compound	space group	method	result
ordered Sr₁.₅Ca₂.₅Zn	P4/mbm	DFT-r2SCAN	Vzz(Zn) 0.49 ×10²¹ V/m²; Zn-site field-gradient asymmetry parameter 0.71; magnitude of the Zn quadrupole coupling constant 1.46 MHz; highest ν_NQR(Zn) 0.405 MHz
TaFe₂B₂	I4/mmm	DFT-r2SCAN	Bader volume averaged over Ta sites 12.0 Å³; Bader volume averaged over Fe sites 9.8 Å³; Bader volume averaged over B sites 9.2 Å³
Ra₂CuUS₅	Cmc2₁	r2SCAN+rVV10	net magnetic moment μ 0.0 μB per atom
RuPdZnGa	Pmmm	DFT-r2SCAN	unscreened Drude plasma frequency ħω_p 5.14 eV; lowest principal unscreened plasma frequency 4.11 eV; energy of the lowest-lying plasmon 19.44 eV; absorptance averaged over the solar spectrum in the opaque limit 45 %; daylight transmittance of a 10 nm film 25 %; hyperbolic bandwidth 0.00 eV